Computed values

According to r²SCAN, intermetallic Zr3Co8Ga (R3m, rhombohedral) has a unit-cell volume (hexagonal axes) of 486.0 Å³ and a number of formula units Z of 3.

At the MS2 level, ScPdSn (P-62m) shows a volume of the conventional unit cell of 172.6 Å³, a number of formula units Z of 3 and a volume per atom of 19.18 Å³.

According to r²SCAN, tantalum titanium vanadium carbide (Ta3TiVC5) (I4mm, tetragonal) has a unit cell volume of 211.4 Å³, a number of formula units Z of 2 and a volume per atom of 10.57 Å³.

According to GGA-PBE, GaSCl (Pmn21, orthorhombic) has a volume of the conventional unit cell (Z = 2) of 169.1 Å³ and a volume per atom of 28.18 Å³.

According to GGA-PBEsol, Sn2SSe (P4/mmm) has a unit-cell volume (4 atoms) of 100.3 Å³.

According to PET-OMat-S (machine-learned potential), intermetallic Zn2ScPd3 (P4/mmm, tetragonal) has a unit-cell volume (6 atoms) of 94.28 Å³.

According to r²SCAN, Hf2InGa (Amm2) has a volume of the conventional unit cell of 161.2 Å³, a number of atoms in the cell of 8 and a volume per atom of 20.14 Å³.

At the GGA-PBEsol level, niobium nickel tin silicide (Nb8Ni2SnSi) (P422, tetragonal) shows a unit cell volume of 197.3 Å³, a number of formula units Z of 1 and a volume per atom of 16.44 Å³.

According to HSE, Al2Ga3P4N (R3m, rhombohedral) has a cell volume V (hexagonal axes) of 557.8 Å³, a number of formula units Z of 3 and a volume per atom of 18.59 Å³.

According to r2SCAN+rVV10, Am2Br5 (P21/m) has a unit cell volume (Z = 2) of 440.3 Å³.

At the WC level, CdI2-type PdTe2 shows a volume of the unit cell (Z = 1) of 71.62 Å³.

At the r2SCAN+rVV10 level, potassium magnesium hafnium selenide (K2MgHf2Se6) (C2/m, monoclinic) shows a volume of the unit cell (22 atoms) of 600.8 Å³.

At the PET-OMAD-S (machine-learned potential) level, PbSiGeC (R3m, rhombohedral) shows a volume of the conventional unit cell (hexagonal axes) of 236.2 Å³ and a number of formula units Z of 3.

According to EAM (force field), TaWAl6 (Cmmm) has a cell volume of 268.1 Å³ and a number of formula units Z of 2.

At the r²SCAN level, intermetallic Sr2AuCu (Amm2, orthorhombic) shows a unit cell volume (Z = 2) of 230.7 Å³ and a volume per atom of 28.84 Å³.

At the r²SCAN level, scandium manganese boride (ScMn2B4) (Immm, orthorhombic) shows a unit-cell volume (Z = 2) of 128.7 Å³.

At the HSE level, intermetallic Pd5Ag3 (Cmmm, orthorhombic) shows a unit-cell volume of 253.9 Å³ and a number of formula units Z of 2.

At the r²SCAN level, Zn8TeSe2S5 (P-4, tetragonal) shows a unit cell volume of 341.6 Å³ and a number of formula units Z of 1.

According to r2SCAN+D3(BJ), Lu2SeO5 (Aem2, orthorhombic) has a unit cell volume (64 atoms) of 868.7 Å³.

According to r2SCAN+rVV10, CdI2-type FeBr2 (P-3m1) has a cell volume V (Z = 1) of 74.79 Å³.

According to rev-vdW-DF2, PbGe5C2 (P3m1, trigonal) has a unit cell volume of 166.2 Å³ and a number of formula units Z of 1.

According to GGA-PBEsol, CaGa2 (Imma) (remark: doubtful) has a conventional cell volume of 246.3 Å³ and a number of atoms in the cell of 12.

According to SevenNet-l3i5 (machine-learned potential), Be2Si2PAs3 (C2, monoclinic) has a unit cell volume of 299.7 Å³, a number of formula units Z of 2 and a volume per atom of 18.73 Å³.

According to r²SCAN, ReW2Ba2TlO12 (C2/c, monoclinic) has a conventional cell volume of 1241 Å³ and a number of atoms in the cell of 72.

According to r2SCAN+rVV10, CdP2H6I2 (Imma, orthorhombic) has a unit cell volume of 862.4 Å³ and a number of formula units Z of 4.

At the r²SCAN level, Tl3AsSe4 (R3m) shows a unit cell volume (hexagonal axes, 24 atoms) of 718.3 Å³.

According to r²SCAN, intermetallic TiRuIrIn (R-3m, rhombohedral) has a unit cell volume (hexagonal axes, 24 atoms) of 371.5 Å³ and a volume per atom of 15.48 Å³.

According to r²SCAN, Be3SiAs2Te2 (Cmm2, orthorhombic) has a unit cell volume (16 atoms) of 331.0 Å³.

At the GGA-PBE level, ZrCrMnOs (I-4m2) shows a volume of the unit cell of 117.8 Å³, a number of formula units Z of 2 and a volume per atom of 14.73 Å³.

According to r²SCAN, intermetallic LiNi3Cu3Ga (Amm2, orthorhombic) has a volume of the conventional unit cell (16 atoms) of 180.6 Å³.

At the r2SCAN+rVV10 level, barium gallium hafnium chloride (BaGa2HfCl8) (P2/m, monoclinic) shows a unit cell volume of 349.3 Å³ and a number of atoms in the cell of 12.

At the PBEsol+SOC level, scandium palladium antimonide (ScPd2Sb) (P63/mmc, hexagonal) shows a volume of the conventional unit cell of 145.4 Å³, a number of formula units Z of 2 and a volume per atom of 18.17 Å³.